DFT results

Calculations on Co2NiGe (space group P4/mmm) with r²SCAN yield a total magnetic moment per atom of 0.74 μB per atom. With r²SCAN, we obtain for CaYHf2N4 (space group P2/m) a total magnetic moment per atom of 0.00 μB per atom. Calculations on FeCo8Ir2 (space group C2/m) with r²SCAN yield a total magnetic moment per atom of 1.76 μB per atom. With vdW-DF-cx, we obtain for Fe2P (space group P-62m) (remark: in its own antiferromagnetic order) a total magnetic moment per atom of 0.00 μB per atom. Experimentally, Fe2P (P-62m) has a saturation moment per atom of 0.98 μB (hexagonal). With r2SCAN+U, we obtain for Ba2CuMgV2F14 (space group C2/c) a total magnetic moment per atom of 0.15 μB per atom. With r2SCAN+U, we obtain for CoReO4 (space group Cmmm) a total magnetic moment per atom of 0.00 μB per atom. With r2SCAN+U, we obtain for Li2PbUBr8 (space group P-1) a total magnetic moment per atom of 0.17 μB per atom. With r2SCAN+rVV10, we obtain for Cs3Al12O5N9 (space group P-42m) a total magnetic moment per atom of 0.00 μB per atom.